## SrY5Se6 (space group C2/m)
r²SCAN+rVV10 results
C_abs/V of a small sphere in water (400–700 nm): 46 μm²/μm³
C_abs/V of a small sphere in water (700–1350 nm): 7.5 μm²/μm³

## AuZnSb2 (space group Cm, monoclinic)
r2SCAN results
C_abs/V of a small sphere in water (400–700 nm): 9.8 μm²/μm³
C_abs/V of a small sphere in water (700–1350 nm): 4.3 μm²/μm³